DFT results

formula & space group & method & result \\
\hline
NaBaSF & #129 & PET-MAD-S 1.6 (machine-learned potential) & unit cell volume (8 atoms) 180.8 Å³ \\
cubic strontium zirconate & #221 & PET-OMAD-S (machine-learned potential) & unit cell volume (5 atoms) 70.34 Å³ \\
IrRh2Pt & I4/mmm & DFT (PBEsol) & unit cell volume 111.9 Å³; number of atoms in the cell 8; volume per atom 13.99 Å³ \\
SnGeTe2 & #6 & r2SCAN+rVV10 & unit cell volume 120.9 Å³; number of formula units Z 1 \\
LaY14Sc & #123 & DFT (r2SCAN) & unit cell volume 532.3 Å³; number of atoms in the cell 16 \\
Mg2CrCo5B2 & P4/mbm & DFT (PBE) & unit-cell volume 212.8 Å³; number of atoms in the cell 20 \\
PbSi2Ge3 & #119 & PET-OMAD-S (machine-learned potential) & cell volume V 291.1 Å³; number of formula units Z 2 \\
3C-gallium phosphide & - & PW91 & unit cell volume 169.9 Å³; number of formula units Z 4 \\
K3B6O10Cl (KBOC) & #160 & HSE06+D3 & conventional cell volume (hexagonal axes, 60 atoms) 763.2 Å³ \\
Na2YAgI6 & #146 & MACE-MPA-0 (machine-learned potential) & unit cell volume (hexagonal axes) 1238 Å³; number of formula units Z 3 \\
wurtzite indium nitride & #186 & DFT (PBE) & unit-cell volume 65.25 Å³; number of atoms in the cell 4 \\
Nb2CoIr & #123 & hybrid DFT (HSE06) & unit cell volume (4 atoms) 58.97 Å³ \\
rock-salt hafnium carbide & - & PET-OMat-S (machine-learned potential) & volume of the unit cell (Z = 4) 100.2 Å³; volume per atom 12.52 Å³ \\
CaBe2Ge2 & #129 & DFT (r2SCAN) & unit cell volume (10 atoms) 158.5 Å³; volume per atom 15.85 Å³ \\
PbSi4C5 & #160 & GFN1-xTB (tight binding) & unit cell volume (hexagonal axes, Z = 3) 369.7 Å³; volume per atom 12.32 Å³ \\
Sr2N2F & C2/c & DFT (r2SCAN) & conventional cell volume (20 atoms) 359.0 Å³ \\